Computed values

## KPN2 [Fd-3m, no. 227]
DFT (PBEsol) results
volume of the conventional unit cell (Z = 8): 411.6 Å³

## TaNbTiSnS8 [P-1, no. 2]
rev-vdW-DF2 results
conventional cell volume: 250.4 Å³
number of formula units Z: 1

## SnSi3O8 [C2, no. 5]
DFT (PBE) results
cell volume: 393.0 Å³
number of formula units Z: 2

## trigonal tellurium [P3_121, no. 152]
TPSS results
unit cell volume (3 atoms): 104.0 Å³

## Ag2ZnIn2S5 [P3m1, no. 156]
PBE+D3(BJ) results
unit cell volume: 485.3 Å³
number of formula units Z: 2
volume per atom: 24.27 Å³

## MgO2 (magnesium peroxide) [Pnnm, no. 58]
r2SCAN meta-GGA results
conventional cell volume: 57.48 Å³
number of atoms in the cell: 6

## SrY4Te5 [R-3m, no. 166]
DFT (PBEsol) results
volume of the unit cell (hexagonal axes, 30 atoms): 883.1 Å³

## BaSrSn2H12 [R-3m, no. 166]
SevenNet-0 (machine-learned potential) results
cell volume (hexagonal axes, 48 atoms): 615.5 Å³
volume per atom: 12.82 Å³

## Hf2Zr3N4 [P-3m1, no. 164]
TM results
cell volume: 118.0 Å³
number of atoms in the cell: 9

## 2H-ScCuO2 [P6_3/mmc, no. 194]
MACE-MPA-0 (machine-learned potential) results
volume of the unit cell: 104.5 Å³
number of formula units Z: 2
volume per atom: 13.06 Å³

## KGaTe2 [I4/mcm, no. 140]
BEEF-vdW results
volume of the conventional unit cell (16 atoms): 549.7 Å³

## IrRh2Ni2Al5 [P4/mmm, no. 123]
r2SCAN meta-GGA results
volume of the conventional unit cell (Z = 1): 127.0 Å³
volume per atom: 12.70 Å³

## CsY2CAs [P4mm]
DFT (PBE) results
volume of the conventional unit cell (Z = 1): 175.9 Å³

## CuNb2S4 [P3m1, no. 156]
r2SCAN+rVV10 results
unit cell volume (Z = 1): 124.2 Å³

## TiGaSi [Cmcm, no. 63]
r2SCAN meta-GGA results
volume of the unit cell: 179.3 Å³
number of atoms in the cell: 12
volume per atom: 14.94 Å³

## InAl2PAs2 [P3m1, no. 156]
GFN1-xTB (tight binding) results
unit cell volume: 138.8 Å³
number of atoms in the cell: 6
volume per atom: 23.14 Å³